First-principles data

When Y3Ag4AsS8 [R-3m] is calculated with r²SCAN, the CBM effective mass is 0.27 m_0.